DFT results

| formula | symmetry | theory | calculated minimum vertical gap between the valence and conduction bands [eV] |
|---|---|---|---|
| MnSiN2 | Pmc21 | HSE06 hybrid DFT | 3.59 |